First-principles data

Crystal; Symmetry; System; Theory; F_vib(1200 K) from SCPH with a PBEsol-corrected MLIP [meV/atom]; SCPH phonon entropy at 1200 K using a machine-learned potential corrected to PBEsol [J/(mol K)]; Temperature from which it is stable by SCPH as relaxed by a learned potential corrected to PBEsol [K]
orthorhombic Ba₃O₂Te; Immm; temperature: 1200; self-consistent phonons (a learned potential corrected by PBEsol, on DFT's structure as the potential relaxed it when warm); -611.3; 443.4; 0.0